Computed values

Compound  Space group  Case  Functional  Remark  Result
Na2HfSi2O7  P-1  vacancy on the Hf sublattice, at the defect's most favorable μ limit  r²SCAN with HSE06 band edges  -  defect formation energy of the +2 charge state for EF at the valence band edge 7.58 eV; defect formation energy of the 0 charge state for EF at the valence band edge 8.24 eV; defect formation energy of the -1 charge state for EF at the valence band edge 9.86 eV; defect formation energy of the -3 charge state for EF at the valence band edge 13.19 eV
Ba2Si  Pnma  interstitial Ba, in the growth that favours it most  r²SCAN with HSE06 band edges  further charges may be stable  defect formation energy of the +2 charge state for EF at the valence band edge 1.22 eV; defect formation energy of the +1 charge state for EF at the valence band edge 1.51 eV; defect formation energy of the 0 charge state for EF at the valence band edge 1.81 eV